Calculated properties

With r2SCAN, we obtain for TlPO3 [P21/c, monoclinic] a m_h* (2° from a) of 2.8 m_0, a hole effective mass m_h* at 2° from the (001) normal of 3.2 m_0 and a hole effective mass along b of 13 m_0.
With r2SCAN, we obtain for Ca2InRuO6 [P21/c] a hole effective mass m_h* at 2° from the (001) normal of 2.1 m_0, a hole effective mass along b of 2.8 m_0 and a m_h* (2° from a) of 3.4 m_0.
Calculations on MgNa2Te2 [Ibam, orthorhombic] with r2SCAN+rVV10 yield a hole effective mass along the c axis of 0.64 m_0, a hole effective mass along b of 1.1 m_0 and a hole effective mass along a of 3.9 m_0.
With r2SCAN, we obtain for CdCu2GeSe4 [Pc, monoclinic] a hole effective mass m_h* at 5° from the (001) normal of 0.52 m_0, a hole effective mass along b of 1.1 m_0 and a m_h* (5° from a) of 1.4 m_0.